Task: estimate the PBEsol result for Ni6CuAg2In3 in P-6m2, No. 187.
Answer: volume of the unit cell 185.4 Å³ and number of atoms in the cell 12

Q: What does r2SCAN+rVV10 give for Cs3MnBr5 in I4/mcm, No. 140?
A: The volume of the unit cell is 1381 Å³ and the number of atoms in the cell is 36.

Q: What does PBEsol give for Ta7NbN8 in P-6m2?
A: The volume of the unit cell is 167.0 Å³, the number of formula units Z is 1 and the volume per atom is 10.44 Å³.

Task: estimate the PET-OMat-S (machine-learned potential) result for Ti6CoAg in I4/mmm, No. 139.
Answer: volume of the unit cell 259.3 Å³ and number of atoms in the cell 16

Task: estimate the r²SCAN result for GeTaO4 in Pmmn, No. 59.
Answer: volume of the unit cell 317.3 Å³, number of formula units Z 4 and volume per atom 13.22 Å³

Q: What does PET-MAD-S 1.6 (machine-learned potential) give for stannite Cu2HgGeS4 in I-42m, No. 121?
A: The volume of the unit cell is 318.4 Å³, the number of formula units Z is 2 and the volume per atom is 19.90 Å³.

Q: What does optB88-vdW give for Hf3TiTe8 in P2/m, No. 10?
A: The volume of the unit cell is 358.3 Å³ and the number of formula units Z is 1.

Task: estimate the PBE result for TiAl in I4_1/amd, No. 141.
Answer: volume of the unit cell (8 atoms) 131.3 Å³